Simulation summary

[DFT (r2SCAN)] La2Cu2In3 (C2/m, No. 12): Cu–In nearest-neighbor distance = 2.64 Å, La–Cu nearest-neighbor distance = 3.11 Å
[DFT (r2SCAN)] LaRhH6 (R-3m, No. 166): calculated smallest valence-to-conduction band gap at the same k-point = 2.713 eV
[hybrid DFT (HSE06)] YCoGa (P-62m), (10-10) surface, 11.9 Å film: work function φ = 2.94 eV
[DFT (r2SCAN)] Pd5ZnIn2 (Pbam): occupation n_4d per Pd atom = 9.4, occupied Pd 4d band center relative to the Fermi level = -2.96 eV, occupation n_3d per Zn atom = 10, occupied Zn 3d band center relative to the Fermi level = -7.28 eV, occupation n_5s per In atom = 1.2, occupied In 5s band center relative to the Fermi level = -6.17 eV
[r²SCAN+rVV10] HfS3/SnSe2 vdW heterojunction: interlayer binding energy = 14.8 meV/Å², interlayer distance d = 3.38 Å, interfacial dipole shift = -0.0814 eV
[DFT (r2SCAN)] Rb4Au2O (I4/mmm, No. 139): E above hull = 24 meV per atom, cohesive energy of the solid = 2.43 eV atom⁻¹, mass density = 4.82 g/cm3, E_form (SOC) = -0.583 eV atom⁻¹
[r²SCAN+rVV10] C14H12CoN8 (P-1, No. 2): average net Bader charge per Co atom = 1.29 e, average net Bader charge per C atom = 0.14 e, average net Bader charge per N atom = -0.51 e, average net Bader charge per H atom = 0.07 e
[DFT (r2SCAN)] Rh2Pd3Pt2 (P-1): saturation magnetisation μ_0M_s = 0.51 T, spin polarisation at the Fermi level = -12 %
[r²SCAN+rVV10 with HSE06 band edges] WMoS4 (Cmm2, No. 35), S-on-W antisite, at the defect's most favorable μ limit: formation energy at the VBM for charge state +1 = 3.40 eV, formation energy at the VBM for charge state 0 = 3.08 eV, formation energy at the VBM for charge state -1 = 3.83 eV, formation energy at the VBM for charge state -2 = 5.16 eV, formation energy at the VBM for charge state -3 = 7.16 eV
[DFT (PBEsol)] Sn2MoWO8 (Imm2, No. 44), superlattice with 1/1 periodicity (remark: doubtful): formation enthalpy = -1.78 eV atom⁻¹
[DFT (r2SCAN)] Ni13In9 (C2/m) (remark: metallic, and in good metals electrons carry most of the heat): B/G = 2.65, v_l = 4.76 km s⁻¹, transverse speed of sound = 2.38 km s⁻¹, average sound velocity = 2.68 km s⁻¹, Debye temperature (Θ_D) = 327 K, minimum phonon thermal conductivity = 0.89 W/m-K
[DFT (r2SCAN)] W2MoAl (Ama2, No. 40): mean atomic volume = 15.3 Å^3/atom
[DFT (r2SCAN)] Ti8Ir2Ga (C2/m, No. 12): occupation n_3d per Ti atom = 2.9, occupied Ti 3d band center relative to the Fermi level = -1.61 eV, occupation n_5d per Ir atom = 7.9, occupied Ir 5d band center relative to the Fermi level = -3.68 eV, occupation n_4s per Ga atom = 1.2, occupied Ga 4s band center relative to the Fermi level = -7.08 eV
[r²SCAN+U+rVV10] CoSn2O6 (P-1, No. 2): mass density = 6.34 g/cm3, energy above the convex hull of competing phases = 82 meV per atom
[r²SCAN+rVV10] CsRb2ScCl6 (P21/c, No. 14): electron band mass = 8.50 mₑ
[PET-MAD-S 1.6 (machine-learned potential)] InAl2P2As (P3m1, No. 156): C44 = 30.68 GPa, Poisson's ratio (Voigt–Reuss–Hill average) = 0.278, Vickers hardness predicted by an empirical model = 5.607 GPa, longitudinal wave speed c_L in a polycrystal = 5.732 km s⁻¹, shear sound speed (polycrystalline) = 3.177 km s⁻¹, θ_D from elastic constants = 370.5 K